{"formula": "SrInGaO4", "sg": "Imma", "xc": "HSE", "V/N [Å³ per atom]": 13.8}
{"formula": "La3Zn2 intermetallic", "sg": "P4/mmm", "xc": "r²SCAN", "V/N [Å³ per atom]": 28.6}
{"formula": "MoGaAl4", "sg": "P6322", "xc": "r²SCAN", "V/N [Å³ per atom]": 15.1}
{"formula": "Sc2CH2", "sg": "P-3m1", "xc": "AM05", "V/N [Å³ per atom]": 10.5}